We ran r2SCAN+U on a statistically disordered mixed crystal of NiₓMg₁₋ₓMoO₄ (x = 0.125) (P2/c) and found that its mean atomic volume is 11 Å^3/atom.
When rhombohedral YNi₄ZnSn₂ (R-3m) is calculated with r²SCAN, the ΔHf is -0.3 eV per atom.
When orthorhombic CaLaNi₂In₄ (Amm2) is calculated with r²SCAN, the In 5s orbital occupancy per atom is 1.2, the normalized first moment of the occupied In 5s projected density of states about EF is -5.82 eV, the In 5p orbital occupancy per atom is 2.3 and the normalized first moment of the occupied In 5p projected density of states about EF is -2.71 eV.
We ran r²SCAN on rhombohedral HfNi₄Al₃ (R-3m) and found that its colour parameter L* is 74, its a* (CIELAB colour) is 2, its colour coordinate b* is 3 and its chroma (C*ab) is 3.
We ran r²SCAN on orthorhombic Ti₃Ta₂Rh (Cmmm) and found that its distance between the nearest titanium and rhodium atoms is 2.65 Å and its distance between the nearest titanium and tantalum atoms is 2.72 Å.
When orthorhombic Y₄Ga₂O (Cmce) (no spin) is calculated with r²SCAN, the ΔHf is -1.3 eV per atom.
We ran r²SCAN on cubic ZrCuAuIn (F-43m) and found that its abs. cross section per particle volume (small sphere in water, 400–700 nm) is 13 μm²/μm³ and its abs. cross section per particle volume (small sphere in water, 700–1350 nm) is 6.2 μm²/μm³.
When trigonal Hf₃Se₂Te₄ (P-3m1) is calculated with r2SCAN+D3(BJ), the incompressibility is 28 GPa.
We ran r²SCAN on orthorhombic CuGa₆ (Cmcm) and found that its mean Bader basin volume V_Bader of Cu is 14.6 Å^3 and its mean Bader basin volume V_Bader of Ga is 17.5 Å^3.
We ran r²SCAN on orthorhombic ordered Ta₀.₅Nb₀.₅Bi (Pmm2) and found that its lowest optical-branch frequency at the BZ center (negative for an imaginary mode) is 39.32 cm^-1.
We ran r²SCAN on monoclinic CaAg₃Au₂ (C2/m) and found that its Ca-3d N(EF) per eV per Ca atom is 0.29, its Ag-4d N(EF) per eV per Ag atom is 0.035 and its Au-5d N(EF) per eV per Au atom is 0.050.
When orthorhombic TlCdCl₃ (Pnma) is calculated with r2SCAN+rVV10, the B/G is 2.43, the longitudinal sound velocity is 2.91 km/s, the transverse acoustic velocity is 1.50 km/s, the average sound velocity is 1.68 km/s, the characteristic Debye temperature Θ is 169 K and the lower limit of lattice thermal conductivity is 0.38 W m-1 K-1.